DFT results

- FrNa2AsS4 (space group I-42m): PET-MAD-S 1.6 (machine-learned potential) unit-cell volume (16 atoms) 472.2 Å³
- In2GaAlAs4 (space group Pmm2): CHGNet 0.3.0 (machine-learned potential) unit cell volume 211.9 Å³, number of formula units Z 1
- InTe (space group C2/m): r2SCAN+rVV10 cell volume 557.3 Å³, number of atoms in the cell 16
- Fe5Pd7 (space group C2/m): PBEsol unit cell volume (Z = 2) 324.4 Å³